Simulation summary

Q: What does PET-OMat-S (machine-learned potential) give for Co [I4/mmm]?
A: The unit cell volume is 22.03 Å³ and the number of atoms in the cell is 2.

Q: What does MACE-MPA-0 (machine-learned potential) give for V2Nb2CN3 [Amm2]?
A: The unit cell volume is 161.1 Å³, the number of atoms in the cell is 16 and the volume per atom is 10.07 Å³.

Task: estimate the DFT (PBEsol) result for YScV2O8 [I-4].
Answer: unit cell volume (Z = 2) 262.7 Å³ and volume per atom 10.95 Å³

Task: estimate the r²SCAN+U+rVV10 result for CuSb6O8(SO4)2 [P-1].
Answer: unit cell volume 363.2 Å³ and number of atoms in the cell 25

Task: estimate the SevenNet-0 (machine-learned potential) result for Li2SrNb2O7 [I4/mmm].
Answer: unit cell volume 297.3 Å³ and number of formula units Z 2

Q: What does PET-OMat-S (machine-learned potential) give for CdZnSe2 [P63mc]?
A: The unit cell volume (8 atoms) is 213.7 Å³.

Q: What does DFT (PBEsol) give for zinc blende AlP?
A: The unit cell volume (Z = 4) is 163.8 Å³.

Q: What does DFT (PBEsol) give for Sn2ZnO3 [C2/m]?
A: The unit cell volume (24 atoms) is 384.1 Å³ and the volume per atom is 16.00 Å³.

Q: What does r2SCAN meta-GGA give for ScRhSi2 [Pnma]?
A: The unit cell volume is 241.8 Å³ and the number of atoms in the cell is 16.

Q: What does r²SCAN+rVV10 give for PbCeCl6 [P-31c]?
A: The unit cell volume is 480.5 Å³ and the number of atoms in the cell is 16.

Q: What does DFT (PBEsol) give for MoSn2O6 [P42/mnm] (remark: doubtful)?
A: The unit cell volume (18 atoms) is 215.4 Å³ and the volume per atom is 11.97 Å³.

Q: What does HSE06 hybrid DFT give for Ca4Ir2Rh2AlGa [C2]?
A: The unit cell volume is 408.3 Å³ and the number of atoms in the cell is 20.

Q: What does MACE-MPA-0+D3(BJ) (machine-learned potential) give for GeSi3O8 [C2]?
A: The unit cell volume is 342.0 Å³ and the number of formula units Z is 2.

Q: What does PET-OMAD-S (machine-learned potential) give for HfNbC2 [P-6m2]?
A: The unit cell volume is 48.14 Å³ and the number of atoms in the cell is 4.

Q: What does DFT (PBE) give for Cd3BiSb [Cmme]?
A: The unit cell volume is 668.7 Å³ and the number of formula units Z is 4.

Q: What does r2SCAN meta-GGA give for Cu2ZnSnTe2Se2 [C2]?
A: The unit cell volume (Z = 2) is 412.5 Å³ and the volume per atom is 25.78 Å³.